DFT (r2SCAN) run on Mn4GeS8 in R-3m finished: states at the Fermi level = 0.39 per eV per atom
DFT (r2SCAN) run on Ru2AlGe in P4/mmm, #123 finished: states at the Fermi level = 0.42 per eV per atom
DFT (r2SCAN) run on Cr5Rh6Si in Immm, #71 finished: states at the Fermi level = 0.65 per eV per atom
DFT (r2SCAN) run on Ba2Pd5P in I4mm, #107 finished: states at the Fermi level = 0.23 per eV per atom
DFT (r2SCAN) run on base-centered orthorhombic (BCO) nitinol finished: states at the Fermi level = 0.38 per eV per atom
DFT (r2SCAN) run on Ag3Zn4Al2 in C2/m, #12 finished: states at the Fermi level = 0.28 per eV per atom
DFT (r2SCAN) run on Nb2NiZn in P4/mmm, #123 finished: states at the Fermi level = 0.90 per eV per atom
DFT (r2SCAN) run on Zr7S12 in P-1 finished: states at the Fermi level = 0.34 per eV per atom
DFT (r2SCAN) run on YFeGe2 in P2_1/m, #11 finished: states at the Fermi level = 0.49 per eV per atom
DFT (r2SCAN) run on La2ScAg2 in P4/mbm, #127 finished: states at the Fermi level = 1.16 per eV per atom
DFT (r2SCAN) run on Cu5Zn in P-62m, #189 finished: states at the Fermi level = 0.27 per eV per atom
DFT (r2SCAN) run on Sm2Fe3Si5 in P4/mnc, #128 finished: states at the Fermi level = 0.22 per eV per atom
DFT (r2SCAN) run on Co2NiGe in P4/mmm, #123 finished: states at the Fermi level = 0.34 per eV per atom
DFT (r2SCAN) run on ErCr4Al8 in I4/mmm, #139 finished: states at the Fermi level = 0.29 per eV per atom
DFT (r2SCAN) run on TiMnAl2 in Cmcm, #63 finished: states at the Fermi level = 0.32 per eV per atom
DFT (r2SCAN) run on VW5Mo2 in I4/mmm, #139 finished: states at the Fermi level = 0.43 per eV per atom
DFT (r2SCAN) run on Co2GeAs in P2_1/c, #14 finished: states at the Fermi level = 0.20 per eV per atom
DFT (r2SCAN) run on Sr6Ag2Au in P2_1/c, #14 finished: states at the Fermi level = 0.73 per eV per atom
DFT (r2SCAN) run on Sc4GaCSb in Cmcm finished: states at the Fermi level = 0.095 per eV per atom
DFT (r2SCAN) run on Ca2GaRhO6 in P2_1/c, #14 finished: states at the Fermi level = 0.35 per eV per atom
DFT (r2SCAN) run on Zr4InGe in P4/mcc, #124 finished: states at the Fermi level = 0.77 per eV per atom
DFT (r2SCAN) run on ScRuGa5 in P4/mmm, #123 finished: states at the Fermi level = 0.33 per eV per atom
DFT (r2SCAN) run on HfZr3Al8 in P3m1 finished: states at the Fermi level = 0.29 per eV per atom
r²SCAN+rVV10 run on Cs6VAs4 in P6_3mc, #186 finished: states at the Fermi level = 0.65 per eV per atom